According to DFT-PBEsol, chalcopyrite NaPN$_2$ (remark: doubtful) has a hole effective mass (harmonic mean over directions) of 1.488 m_0.

At the r2SCAN+rVV10 level, the Bi–Se antisite pair in Bi8 Se9 (R$\bar{3}$m) (charge: 0) shows a close anti-site pair energy of 0.19 eV.

At the r2SCAN shifted to the HSE06 gap level, Cr1 S2 Tl1 (P2$_1$/m) shows a principal refractive index at 589 nm (6° from a) of 3.83, a n(589 nm) nearly ⊥ ab of 4.02 and a n$_b$(589 nm) of 4.04.

According to PET-OMat-S (machine-learned potential), ordered Sn$_{0.3}$Ge$_{0.6}$Si$_{0.1}$ (R3m) has a second-order elastic constant C$_{44}$ of 28.46 GPa, a Voigt-Reuss-Hill Poisson ratio ν$_{VRH}$ of 0.240, an empirically predicted hardness H$_V$ of 4.763 GPa, a longitudinal wave velocity of the polycrystalline aggregate of 4.287 km/s, a polycrystalline transverse sound velocity of 2.508 km/s and a Debye temperature (elastic) of 275.5 K.